DFT results

Q: What does r²SCAN with the coupling to phonons give for Cu4Sn3Ge (space group P-6m2)?
A: The electronic heat capacity coefficient γel (r2SCAN functional) is 8.70 mJ/(mol K²).

Task: estimate the r²SCAN+rVV10 with HSE06 band edges result for the CuInSe2 (110)/cubic CdS (110) heterojunction (remark: this method missed its lab check).
Answer: CBM of CuInSe2 relative to CdS -0.23 eV
As measured, the interface of CdS with CuInSe2 has a conduction band offset of 0 eV (in size, film, Cu-poor polycrystalline CuInSe2, chemical-bath CdS, S/Se intermixed interface, inverse photoemission and photoemission).

Task: estimate the r²SCAN+rVV10 result for HfS2 (0001) on SrSe (100).
Answer: separation work 0.321 J m⁻², shortest distance across the interface 3.45 Å and interfacial dipole 0.440 eV

Q: What does r²SCAN shifted to the HSE06 gap give for LaPaN2Te (space group I4mm)?
A: The ordinary index no at 589 nm (E ⊥ c) is 3.68 and the refractive index along the c axis at 589 nm is 3.23.

Q: What does PET-OMAD-S (machine-learned potential) give for VSe (space group P-6m2) (remark: without LO-TO splitting)?
A: The highest optical phonon frequency at Γ is 306 1/cm.

Q: What does r²SCAN+rVV10 give for ordered Cs0.5Rb0.5AgBr2 (space group P4/mmm)?
A: The hull distance is 70 meV per atom, the cohesive energy is 2.90 eV per atom and the mass density is 4.70 g/cc.

Task: estimate the MS1 result for ordered AgTe0.5S1.5 (space group Cc).
Answer: reciprocal of the direction-averaged inverse hole effective mass 1.762 m₀

Task: estimate the DFT-r2SCAN result for Mg2TiZn6 (space group P6/mmm).
Answer: absolute value of eQV_zz/h at the titanium nucleus 15.2 MHz, highest NQR transition frequency for Ti 3.26 MHz, electric field gradient (EFG) Vzz at zinc nuclei -5.43 ×10²¹ V/m², asymmetry parameter of the electric field gradient at Zn 0.80, absolute value of eQV_zz/h at the zinc nucleus 16.0 MHz and highest NQR transition frequency for Zn 4.38 MHz

Task: estimate the DFT-r2SCAN result for the Si 2p core level of MnP-type IrSi (space group Pnma) (reference: silicon, in space group 227).
Answer: Fermi-referenced EB 99.41 eV, core-level shift 0.62 eV, initial-state CLS 0.71 eV and final-state part of the XPS binding energy shift -0.10 eV

Task: estimate the DFT-HSE06 result for LaAg(CO3)2 (space group Pmc21).
Answer: calculated Eg (direct) 4.29 eV and calculated band-gap energy (incl. SOC) 4.26 eV

Task: estimate the r²SCAN+D3(BJ) result for CaClI (space group C2/m) (at 2 GPa).
Answer: wavenumber of the lowest-lying optical phonon at the Brillouin zone centre (negative if imaginary) 43.26 1/cm

Task: estimate the DFT-r2SCAN result for Sc2Hf2C3 (space group C2/m).
Answer: single-crystal elastic constant C11 327 GPa, single-crystal elastic constant C12 76.0 GPa, single-crystal elastic constant C13 60.2 GPa, single-crystal elastic constant C22 347 GPa, single-crystal elastic constant C23 64.9 GPa and single-crystal elastic constant C33 309 GPa